Q: What does PBEsol give for CdHgZn3S3Te2 in Cm?
A: The unit cell volume (20 atoms) is 490.4 Å³.

Task: estimate the PBEsol result for BCo in Cmcm.
Answer: unit cell volume 60.66 Å³, number of atoms in the cell 8 and volume per atom 7.583 Å³

Task: estimate the HSE06 result for Mo₂O₈Pt in P3̄.
Answer: unit cell volume (11 atoms) 180.0 Å³

Q: What does r²SCAN+rVV10 give for KMnF3 in I4/mcm?
A: The unit cell volume (20 atoms) is 286.6 Å³.